Calculated properties

V2ZrHfN4 in R3m
functional: PBEsol
unit cell volume (hexagonal axes, 24 atoms): 240.3 Å³

B2 AlCo
functional: r2SCAN
cell volume V: 22.50 Å³
number of atoms in the cell: 2

SrB6 in Pm-3m
functional: PBE
unit cell volume: 74.21 Å³
number of formula units Z: 1

TlSbTe2 in R-3m
functional: r2SCAN+rVV10
volume of the conventional unit cell (hexagonal axes): 809.8 Å³
number of formula units Z: 6
volume per atom: 33.74 Å³

HfLi4S4 in I-42m
functional: PET-OMAD-S (machine-learned potential)
unit cell volume: 382.2 Å³
number of atoms in the cell: 18

Hf2PbSrO6 in Imm2
functional: LDA
cell volume: 265.6 Å³
number of atoms in the cell: 20
volume per atom: 13.28 Å³

Al2CO in R-3m
functional: PET-OMat-S (machine-learned potential)
volume of the unit cell (hexagonal axes, 24 atoms): 243.6 Å³

AlScO3 in Cm
functional: r2SCAN
unit-cell volume: 215.8 Å³
number of atoms in the cell: 20
volume per atom: 10.79 Å³